When vanadium aluminum carbide [R-3m, #166] is calculated with HSE06, the unit cell volume (hexagonal axes) is 142.3 Å³, the number of formula units Z is 3 and the volume per atom is 11.86 Å³.

When YTeF [C2/m, #12] is calculated with r2SCAN, the cell volume V is 293.8 Å³ and the number of atoms in the cell is 12.